Simulation summary

LaPt2Al2 [I4/mmm] by r2SCAN => volume of the unit cell (Z = 2) 196.9 Å³